Q: What does r2SCAN+rVV10 give for HgH2SCl2 (space group Cmc21)?
A: The volume is 18.8 Å³ per atom.

Q: What does r2SCAN meta-GGA give for ε1-tricopper germanide?
A: The interband ε2 (3 eV) is 15 and the interband ε2 (5 eV) is 7.6.

Q: What does DFT-LDA give for AlN (space group Fm-3m) (+1.2% shear strain between [110] and [001])?
A: The energy relative to the unstrained cell is 1.166 meV/atom and the shear stress is 3.863 GPa.

Q: What does r2SCAN meta-GGA give for Nb₄Zn₂C (niobium zinc carbide) (space group Fd3̄m, cubic)?
A: The formation energy is -0.29 eV per atom.

Task: estimate the HSE06 hybrid DFT result for BeMg₄Se₅ (beryllium magnesium selenide) (space group I4̄, tetragonal).
Answer: formation energy -1.30 eV per atom

Task: estimate the r2SCAN+rVV10 result for cubic AlP(110) on top of rhombohedral RbSmO₂(101̄4).
Answer: work of separation 0.990 J/m², shortest distance across 1.78 Å and interface dipole 3.35 eV

Q: What does r2SCAN meta-GGA give for La₂MnGe₃ (lanthanum manganese germanide) (space group Fmmm, orthorhombic)?
A: The formation energy is -0.73 eV per atom.

Q: What does HSE06 hybrid DFT give for 2H-NbLiS₂?
A: The calculated least direct gap is 1.95 eV and the calculated band gap with spin-orbit coupling is 1.14 eV.

Q: What does r2SCAN meta-GGA give for the Zr-Al compound Zr₂Al (space group I4/mcm, tetragonal)?
A: The field gradient Vzz (Zr) is 9.06 ×10²¹ V/m², the field gradient's asymmetry (Zr) is 0.15, the quadrupole coupling size (Zr) is 38.6 MHz, the highest NQR line (Zr) is 11.5 MHz, the field gradient Vzz (Al) is 1.52 ×10²¹ V/m² and the field gradient's asymmetry (Al) is 0.00.

Task: estimate the HSE06 hybrid DFT result for C₁₅H₁₄Cl₂N₂O₂ (space group P1̄, triclinic).
Answer: calculated band gap 4.20 eV

Task: estimate the r2SCAN+rVV10 result for a (123̄2) slab of Sn₃MgGe₄Te₈ (space group R3m, rhombohedral).
Answer: surface energy 0.41 J/m²

Q: What does r2SCAN meta-GGA give for the Sc-Al compound Sc₃Al₅ (space group Cmcm, orthorhombic)?
A: The resistivity times mean free path along worst axis is 20.5 ×10⁻¹⁶ Ω m².